- EuAlTeO$_{6}$ (space group P312): DFT (r2SCAN) principal EFG component V$_{zz}$ at the Al site 0.42 ×10²¹ V/m², asymmetry parameter of the electric field gradient at Al 0.02, magnitude of e²qQ/h at the Al site 1.48 MHz, highest-frequency Al NQR line 0.443 MHz, principal EFG component V$_{zz}$ at the Te site 2.43 ×10²¹ V/m², asymmetry parameter of the electric field gradient at Te 0.15
- MgZn3S4 (space group I-42m): DFT (r2SCAN) static ε$_{r}$ 7.9